Calculated properties

Ca₃Pd₃Cu (Cmcm) by DFT-r2SCAN => Ca 3d PDOS at E_F (states/eV/Ca atom) 0.30, Pd 4d PDOS at E_F (states/eV/Pd atom) 0.14, Cu 3d PDOS at E_F (states/eV/Cu atom) 0.12
CuCoCr₄S₈ (F4̄3m) by DFT-r2SCAN => Cu 3d PDOS at E_F (states/eV/Cu atom) 0.72, Co 3d PDOS at E_F (states/eV/Co atom) 1.23, Cr 3d PDOS at E_F (states/eV/Cr atom) 0.36, S 3p PDOS at E_F (states/eV/S atom) 0.43
Sc₂Co₃Pd (P6₃/mmc) by DFT-r2SCAN => Sc 3d PDOS at E_F (states/eV/Sc atom) 0.34, Co 3d PDOS at E_F (states/eV/Co atom) 0.39, Pd 4d PDOS at E_F (states/eV/Pd atom) 0.18
CrRuAs₂ (Pmn2₁) by DFT-r2SCAN => Cr 3d PDOS at E_F (states/eV/Cr atom) 0.41, Ru 4d PDOS at E_F (states/eV/Ru atom) 0.62, As 4s PDOS at E_F (states/eV/As atom) 0.022, As 4p PDOS at E_F (states/eV/As atom) 0.17
NbMn₂Rh₃ (Cmmm) by DFT-r2SCAN => Nb 4d PDOS at E_F (states/eV/Nb atom) 0.80, Mn 3d PDOS at E_F (states/eV/Mn atom) 0.17, Rh 4d PDOS at E_F (states/eV/Rh atom) 0.37
LaCu2Ge2 (I4/mmm) by DFT-r2SCAN => La 5d PDOS at E_F (states/eV/La atom) 0.40, La 4f PDOS at E_F (states/eV/La atom) 0.088, Cu 3d PDOS at E_F (states/eV/Cu atom) 0.10, Ge 4s PDOS at E_F (states/eV/Ge atom) 0.024, Ge 4p PDOS at E_F (states/eV/Ge atom) 0.29
ordered Zr₀.₅Ti₀.₅Si (P2₁/m) by DFT-r2SCAN => Zr 4d PDOS at E_F (states/eV/Zr atom) 0.31, Ti 3d PDOS at E_F (states/eV/Ti atom) 0.49, Si 3p PDOS at E_F (states/eV/Si atom) 0.053
Y₈As₃PSe₄ (R3̄m) by DFT-r2SCAN => Y 4d PDOS at E_F (states/eV/Y atom) 0.60, As 4s PDOS at E_F (states/eV/As atom) 0.003, As 4p PDOS at E_F (states/eV/As atom) 0.078, P 3p PDOS at E_F (states/eV/P atom) 0.061, Se 4p PDOS at E_F (states/eV/Se atom) 0.081
Ag₂ZnGaS₄ (I4̄) by DFT-r2SCAN => Ag 4d PDOS at E_F (states/eV/Ag atom) 0.70, Zn 3d PDOS at E_F (states/eV/Zn atom) 0.060, Ga 4s PDOS at E_F (states/eV/Ga atom) 0.006, Ga 4p PDOS at E_F (states/eV/Ga atom) 0.037, S 3p PDOS at E_F (states/eV/S atom) 0.98
YNi₂Ga₃ (Cmcm) by DFT-r2SCAN => Y 4d PDOS at E_F (states/eV/Y atom) 0.68, Ni 3d PDOS at E_F (states/eV/Ni atom) 0.57, Ga 4s PDOS at E_F (states/eV/Ga atom) 0.020, Ga 4p PDOS at E_F (states/eV/Ga atom) 0.24
Ni₅SnS₂ (I4/mmm) by r2SCAN+rVV10 => Ni 3d PDOS at E_F (states/eV/Ni atom) 0.43, Sn 5s PDOS at E_F (states/eV/Sn atom) 0.011, Sn 5p PDOS at E_F (states/eV/Sn atom) 0.17, S 3p PDOS at E_F (states/eV/S atom) 0.37
BiP (C2/m) by r2SCAN+rVV10 => Bi 6s PDOS at E_F (states/eV/Bi atom) 0.015, Bi 6p PDOS at E_F (states/eV/Bi atom) 0.19, P 3p PDOS at E_F (states/eV/P atom) 0.036
Sr₈Pd₃Pt₂ (Cmmm) by DFT-r2SCAN => Sr 4d PDOS at E_F (states/eV/Sr atom) 0.15, Pd 4d PDOS at E_F (states/eV/Pd atom) 0.027, Pt 5d PDOS at E_F (states/eV/Pt atom) 0.027
HfV2Fe9 (R-3m) by DFT-r2SCAN => Hf 5d PDOS at E_F (states/eV/Hf atom) 0.34, V 3d PDOS at E_F (states/eV/V atom) 0.78, Fe 3d PDOS at E_F (states/eV/Fe atom) 0.31
Y₂Co₃Si₅ (C2/c) by DFT-r2SCAN => Y 4d PDOS at E_F (states/eV/Y atom) 0.32, Co 3d PDOS at E_F (states/eV/Co atom) 0.54, Si 3p PDOS at E_F (states/eV/Si atom) 0.15
Sc₄MoRu₅ (P4/mmm) by DFT-r2SCAN => Sc 3d PDOS at E_F (states/eV/Sc atom) 0.29, Mo 4d PDOS at E_F (states/eV/Mo atom) 0.90, Ru 4d PDOS at E_F (states/eV/Ru atom) 0.46